Simulation summary

rocksalt TaC; TM; conventional cell volume 88.26 Å³; number of formula units Z 4; volume per atom 11.03 Å³
Ga2TlMg5 in I4/mcm; r2SCAN; volume of the unit cell 681.6 Å³; number of atoms in the cell 32
Si5GeN8 in Pm; r2SCAN; unit cell volume (14 atoms) 149.8 Å³; volume per atom 10.70 Å³
GaTa3 in Pm-3n; SG4; unit cell volume (Z = 2) 135.7 Å³
Fe7Co in C2/m; PBE; unit cell volume 183.6 Å³; number of atoms in the cell 16
AlB2-type WB2 in P6/mmm; r2SCAN; cell volume (Z = 1) 26.24 Å³
BiZrBaNaO6 in P4/nmm; MACE-MPA-0 (machine-learned potential); cell volume V 303.0 Å³; number of formula units Z 2; volume per atom 15.15 Å³
Al4Cu2Ti3 in C2/m; r2SCAN; conventional cell volume (Z = 2) 269.8 Å³
RhCuS2 in R3m; r2SCAN; unit cell volume (hexagonal axes, 12 atoms) 193.9 Å³
Al4Pd5Ta in P4/mmm; r2SCAN; cell volume V (Z = 1) 145.5 Å³
Sr4Mn2Fe7O17 in P1; PBE+U; unit-cell volume 391.8 Å³; number of formula units Z 1; volume per atom 13.06 Å³
Co2LiO3 in P-3m1; r²SCAN+U+rVV10; cell volume (6 atoms) 53.88 Å³